First-principles data

| Crystal | Symmetry | Theory | Formation energy [eV atom⁻¹] |
|---|---|---|---|
| InAlHfO₅ | P2/m | r2SCAN+rVV10 | -3.03 |
| Ta₆NbCo₆ | R3̄m | r2SCAN | -0.13 |